DFT results

magnesium mercury cadmium selenide MgHg2Cd2Se5 (I-4m2) by r²SCAN+rVV10 → unit cell volume 562.8 Å³, number of formula units Z 2
yttrium scandium aluminum nitride YSc2AlN4 (P2/m) by PBE → unit cell volume 93.87 Å³, number of atoms in the cell 8
TiCo5Al4 (P4/mmm) by PBEsol → unit cell volume (10 atoms) 115.6 Å³, volume per atom 11.56 Å³
potassium copper fluoride K3Cu4F12 (I4mm) by r²SCAN → unit cell volume 493.6 Å³, number of formula units Z 2